Computed values

According to r²SCAN, GaCr3TiSe8 in R3m (T/K = 300) has a frequency below which heat is carried (50%) of 41 cm-1 and a frequency below which heat is carried (90%) of 75 cm-1.
According to r2SCAN+rVV10, I41/amd BaCu2O2(001) on Pnma PrScO3(101) has a work of separation of 2.24 J/m², a shortest distance across of 1.91 Å and an interface dipole of -0.05 eV.
According to r²SCAN, TeSeO6 in R-3 has a lowest optical phonon at the zone centre (negative if imaginary) of 233.1 cm⁻¹, a mean electronic relative permittivity of 5.363 and a long-wavelength refractive index (mean over directions) of 2.316.
At the HISS level, Pd5In in P-62m (keeping the Ag5In lattice) shows a density of states within about 0.2 eV of the Fermi level of 0.371 states/eV per atom.
At the r2SCAN+SOC level, holes in La4Ti3O12 in R-3 shows a Seebeck coefficient at 600 K (doping 1e+18 per cm³) of 785 μV/K, a Seebeck coefficient at 600 K (doping 1e+19 per cm³) of 587 μV/K, a Seebeck coefficient at 600 K (doping 1e+20 per cm³) of 389 μV/K and a Seebeck coefficient at 600 K (doping 1e+21 per cm³) of 195 μV/K.
According to HSE, Cu5MnBr12 in C2/m has a computed band gap of 1.61 eV.
According to GGA-PBEsol, CaBi3Fe3TiO12 in R3 has a computed band gap of 0.00 eV.
At the r²SCAN level, KAsSeO6 in P312 shows an energy above hull of 29 meV/atom, a cohesive energy of 3.77 eV/atom and a density of 3.93 g/cm³.